Simulation summary

When MnSc2O4 [Fd-3m, no. 227] is calculated with r²SCAN, the magnetic moment per formula unit is 0.00 μB. When AsON [I212121, no. 24] is calculated with r2SCAN+rVV10, the M_tot per f.u. is 0.00 Bohr magnetons. When Mn2TlAs2 [I4/mmm] is calculated with r²SCAN, the M_tot is 0.00 μB per formula unit. When Eu5PbGe5 [P-6m2, no. 187] is calculated with PBE+U (remark: another spin order may be lower), the net moment per formula unit is 35.49 μB. We ran GGA-PBEsol on CoTe2 [Pnnm] and found that its total magnetic moment per formula unit is 0.21 μB. We ran r²SCAN on L12 CoPt3 and found that its net moment per formula unit is 3.1 μB. We ran GGA-PBE on MnCoNi6 [P4/mmm] and found that its magnetic moment is 9.08 μB/formula unit. We ran r²SCAN on LaIr2B2 [Fddd, no. 70] and found that its total spin moment per formula unit is 0.00 μB. When CsNb9S18 [P-6m2, no. 187] is calculated with GGA-PBEsol, the net magnetic moment is 0.00 μB per formula unit. When Mn2As [P4/nmm, no. 129] is calculated with r²SCAN (remark: the magnetic order is undecided), the total spin moment is 0.00 μB per formula unit. When Cu2NCl [P-6m2] is calculated with LDA, the magnetic moment is 0.00 μB per formula unit. When VAu4 [C2/m, no. 12] is calculated with HSE, the total magnetic moment is 0.00 μB/formula unit.